First-principles data

Q: What does r²SCAN+rVV10 give for tetragonal O1 Sb3 Sr5 (space group I4/mcm, tetragonal)?
A: The B0 is 38 GPa.

Q: What does DFT (r2SCAN) give for trigonal Ca1 O6 Ru1 Sn1 (space group P-31c, trigonal)?
A: The B0 is 105 GPa.

Q: What does r²SCANh give for cubic thallium manganese trichloride?
A: The B0 is 39 GPa.

Task: estimate the r²SCAN+rVV10 result for monoclinic La5 S2 Te5 (space group C2/m, monoclinic).
Answer: B0 55 GPa

Task: estimate the r²SCAN+rVV10 result for tetragonal Cu1 Ga4 In1 Te8 (space group P-42m, tetragonal).
Answer: B0 38 GPa

Task: estimate the PET-OMat-S (machine-learned potential) result for LaPt4CuAlGa (space group P2/m).
Answer: B0 129 GPa

Q: What does DFT (r2SCAN) give for tetragonal As4 Ca2 Fe1 Ni3 (space group P-4m2, tetragonal)?
A: The B0 is 102 GPa.

Task: estimate the r²SCAN+U result for triclinic Cr2 Cu1 Fe1 O7 (space group P1, triclinic).
Answer: B0 98 GPa

Q: What does DFT (r2SCAN) give for Sc2Fe2I (space group P63/mmc)?
A: The B0 is 67 GPa.

Q: What does DFT (r2SCAN) give for Fe2Ni3Zn (space group P4/mmm)?
A: The B0 is 184 GPa.

Task: estimate the r²SCAN+U result for monoclinic Cr3 K1 O8 (space group C2/m, monoclinic).
Answer: B0 34 GPa

Task: estimate the r²SCAN+U result for monoclinic O12 V5 (space group C2, monoclinic).
Answer: B0 48 GPa

Q: What does hybrid DFT (HSE06) give for 211 MAX phase Nb2AlC?
A: The B0 is 184 GPa.
Experiment gives Nb2AlC (P63/mmc) a bulk modulus of 165 GPa (sound velocities).

Task: estimate the DFT (r2SCAN) result for monoclinic O8 Tl1 V3 (space group P21/m, monoclinic).
Answer: B0 32 GPa

Task: estimate the r²SCAN+rVV10 result for monoclinic Cs3 Sn1 Te3 (space group C2/c, monoclinic).
Answer: B0 13 GPa

Q: What does DFT (r2SCAN) give for PtZn2 (space group Cmcm)?
A: The B0 is 165 GPa.